DFT results

* Cr₂P (dichromium phosphide) (space group P6̄2m, No. 189): r2SCAN+rVV10 volume of the conventional unit cell 234.5 Å³, number of formula units Z 6
* CoCu₃Al₆ (space group P3m1, No. 156): PET-OMat-S (machine-learned potential) volume of the conventional unit cell (Z = 1) 145.0 Å³
* Sc2MgGeP4 (space group Pm): r2SCAN+rVV10 volume of the conventional unit cell (Z = 9) 1439 Å³, volume per atom 19.98 Å³
* Ti₈CuNi₂Pt (space group I4/mmm, No. 139): HSE06 volume of the conventional unit cell (24 atoms) 359.5 Å³
* ordered Sr₀.₅Ba₀.₅Hf₀.₅Ti₀.₅O₃ (space group P4/mmm, No. 123): MACE-MPA-0 (machine-learned potential) volume of the conventional unit cell 272.9 Å³, number of atoms in the cell 20
* Ni₂PtS₄ (space group Imma, No. 74): r²SCAN volume of the conventional unit cell 452.8 Å³, number of atoms in the cell 28
* Ta₅Mo (space group C2/m, No. 12): PET-OMat-S (machine-learned potential) volume of the conventional unit cell 213.8 Å³, number of atoms in the cell 12, volume per atom 17.82 Å³
* W₃Co₂C (space group P4₁32, No. 213): r²SCAN volume of the conventional unit cell 299.8 Å³, number of formula units Z 4
* CuHfNS (space group R3̄m, No. 166): PBEsol volume of the conventional unit cell (hexagonal axes) 328.7 Å³, number of formula units Z 6
* IrAlO₄ (space group Cmmm, No. 65): r²SCAN volume of the conventional unit cell (12 atoms) 117.9 Å³, volume per atom 9.826 Å³
* Hg4TeSeS2 (space group Cm): Stillinger-Weber (force field) volume of the conventional unit cell (16 atoms) 444.7 Å³
* CuNiSeTe (space group R3m, No. 160): PBEsol volume of the conventional unit cell (hexagonal axes, 12 atoms) 205.0 Å³, volume per atom 17.08 Å³
* CsWSbO6 (space group Imma): r²SCAN volume of the conventional unit cell 547.9 Å³, number of formula units Z 4
* LiTiPtAl (space group F4̄3m, No. 216): MS-B86bl volume of the conventional unit cell 229.0 Å³, number of formula units Z 4, volume per atom 14.31 Å³
* MnCrGeO₆ (space group Amm2, No. 38): r2SCAN+U volume of the conventional unit cell 337.3 Å³, number of formula units Z 4
* rutile magnesium fluoride: PBEsol volume of the conventional unit cell (Z = 2) 65.36 Å³
* ZrTi₃N₄ (space group Pm3̄m, No. 221): PW91 volume of the conventional unit cell 82.87 Å³, number of formula units Z 1, volume per atom 10.36 Å³
* W₅MoN₆ (space group P3m1, No. 156): PBEsol volume of the conventional unit cell (12 atoms) 138.5 Å³
* Cu₂HgGeTe₂S₂ (space group Fmm2, No. 42): PET-OMat-S (machine-learned potential) volume of the conventional unit cell (32 atoms) 795.7 Å³, volume per atom 24.86 Å³
* GaNb₂Te₄ (space group C2/m, No. 12): r2SCAN+rVV10 volume of the conventional unit cell (14 atoms) 366.7 Å³, volume per atom 26.19 Å³
* Zr₄Co₂In₅ (space group P2/m, No. 10): r²SCAN volume of the conventional unit cell 223.3 Å³, number of atoms in the cell 11
* LiHF₂ (lithium hydrogen difluoride) (space group R3̄m, No. 166): r²SCAN volume of the conventional unit cell (hexagonal axes) 99.40 Å³, number of atoms in the cell 12
* InGa₃NAs₃ (space group Pm, No. 6): r2SCAN+D3(BJ) volume of the conventional unit cell (Z = 1) 162.6 Å³
* Lu₅Os₃Ir₈B₂ (space group P3m1, No. 156): r²SCAN volume of the conventional unit cell 287.5 Å³, number of formula units Z 1, volume per atom 15.97 Å³
* LiNb₃O₈ (lithium triniobate) (space group P2₁/c, No. 14): r2SCANh volume of the conventional unit cell 546.2 Å³, number of atoms in the cell 48
* HfW (space group Fd-3m): PBEsol volume of the conventional unit cell (Z = 8) 283.6 Å³
* Sc5SbSe2Te7 (space group P3m1): r2SCAN+D3(BJ) volume of the conventional unit cell 433.0 Å³, number of atoms in the cell 15
* V₄MoRh₅ (space group P4/mmm, No. 123): r²SCAN volume of the conventional unit cell (10 atoms) 137.2 Å³
* SrV₄O₈ (space group C2/m, No. 12): r2SCAN+U volume of the conventional unit cell (Z = 2) 354.1 Å³, volume per atom 13.62 Å³
* PtGeSe (space group Pca2₁, No. 29): PBE volume of the conventional unit cell (Z = 4) 228.1 Å³
* Cr3Cu7 (space group C2/m): r²SCAN (remark: not the ground state) volume of the conventional unit cell 240.7 Å³, number of formula units Z 2
* Ge (germanium) (space group R3̄m, No. 166): r²SCAN volume of the conventional unit cell (hexagonal axes) 57.75 Å³, number of atoms in the cell 3, volume per atom 19.25 Å³